First-principles data

compound	symmetry	functional	result
Sc$_3$Al$_2$N$_5$	I4/mmm	GGA-PBEsol	unit-cell volume (20 atoms) 203.5 Å³; volume per atom 10.17 Å³
Nb$_2$Te	C2/m	r2SCAN meta-GGA	unit cell volume (Z = 8) 502.4 Å³; volume per atom 20.93 Å³
orthorhombic perovskite barium zirconium sulfide	-	PBE+D3	unit cell volume 490.0 Å³; number of atoms in the cell 20
FrK$_3$Cl$_4$	Cmmm	HSE06 hybrid DFT	unit cell volume (16 atoms) 571.0 Å³; volume per atom 35.69 Å³
BaCaTi2O6	P4/mmm	GGA-PBE	conventional cell volume 123.6 Å³; number of atoms in the cell 10
Ag$_4$Zn$_3$	I4/mmm	r2SCAN meta-GGA	unit cell volume (14 atoms) 221.9 Å³
rock-salt scandium arsenide	-	GGA-PBEsol	unit cell volume 158.3 Å³; number of formula units Z 4; volume per atom 19.79 Å³
zinc-blende GaBi	F-43m	SCAN	conventional cell volume 251.8 Å³; number of atoms in the cell 8; volume per atom 31.48 Å³
Hg$_2$SSe	P3m1	r2SCAN meta-GGA	conventional cell volume 112.2 Å³; number of atoms in the cell 4
In2GaAl3N6	P31m	SevenNet-l3i5 (machine-learned potential)	cell volume V 150.1 Å³; number of formula units Z 1
sodium yttrium sulfide	R-3m	PET-OMAD-S (machine-learned potential)	volume of the unit cell (hexagonal axes) 265.1 Å³; number of atoms in the cell 12; volume per atom 22.09 Å³
Ca$_4$SbCl$_5$	Immm	r2SCAN meta-GGA	cell volume V (Z = 2) 561.5 Å³
Ba4In2O	I41/amd	r2SCAN meta-GGA	volume of the conventional unit cell 936.2 Å³; number of formula units Z 4
Sm$_3$Os	Pnma	r2SCAN meta-GGA	unit-cell volume 452.6 Å³; number of formula units Z 4; volume per atom 28.29 Å³
indium monotelluride	P-6m2	PET-MAD-S 1.6+D3(BJ) (machine-learned potential)	unit cell volume (Z = 4) 281.9 Å³
Sb$_2$Si$_3$O$_9$	P6$_3$/m	r2SCAN+rVV10	unit cell volume (28 atoms) 374.9 Å³